With hybrid DFT (HSE06), we obtain for intermetallic MoCu [Pmma] a unit-cell volume of 54.65 Å³, a number of formula units Z of 2 and a volume per atom of 13.66 Å³. With DFT-LDA, we obtain for intermetallic IrAu [Pm$\bar{3}$m] (remark: doubtful) a unit cell volume of 30.39 Å³ and a number of atoms in the cell of 2. With DFT (PBEsol), we obtain for BeZn$_{2}$SeTe$_{2}$ [P3m1] a unit cell volume of 144.2 Å³ and a number of atoms in the cell of 6. With MACE-MPA-0 (machine-learned potential), we obtain for intermetallic V$_{2}$IrCu [P4/mmm] a unit cell volume (4 atoms) of 53.87 Å³ and a volume per atom of 13.47 Å³. Calculations on Zr3CoZn [P4/mmm] with DFT (r2SCAN) yield a volume of the unit cell of 187.3 Å³ and a number of atoms in the cell of 10. Calculations on LiAgO2 [P21/m] with r2SCAN+rVV10 yield a unit cell volume (Z = 2) of 92.80 Å³. Calculations on FeAsO$_{4}$ [C2] with DFT (PBEsol) yield a cell volume of 219.4 Å³ and a number of formula units Z of 2. With DFT-LDA, we obtain for intermetallic W$_{2}$Al [I4/mmm] a unit cell volume of 90.40 Å³ and a number of formula units Z of 2. With DFT (PBEsol), we obtain for Sc$_{6}$SbAs$_{2}$Se$_{3}$ [C2/m] a unit cell volume (24 atoms) of 491.7 Å³. With PET-OMat-S (machine-learned potential), we obtain for GaAlNP [P3m1] a volume of the unit cell (Z = 1) of 63.70 Å³. With MACE-MPA-0+D3(BJ) (machine-learned potential), we obtain for Hg2WO4 [C2/c] a conventional cell volume of 463.5 Å³ and a number of atoms in the cell of 28. Calculations on orthorhombic Sr4CrRuO8 [#65] with r2SCAN+U yield a unit cell volume (28 atoms) of 375.5 Å³. Calculations on potassium yttrium selenide (KYSe$_{2}$) [R3m] with DFT (PBEsol) yield a unit cell volume (hexagonal axes, Z = 3) of 340.7 Å³. With DFT (PBEsol), we obtain for Li4NbO4 [I4/m] a unit cell volume of 189.8 Å³, a number of formula units Z of 2 and a volume per atom of 10.55 Å³. With DFT-LDA, we obtain for orthorhombic CsPbBr3 [Pnma] (remark: it relaxed far from the starting structure) a conventional cell volume (20 atoms) of 729.6 Å³. Calculations on NbSiC$_{2}$ [P6$_{3}$mc] with PET-OMat-S (machine-learned potential) yield a conventional cell volume (8 atoms) of 99.70 Å³.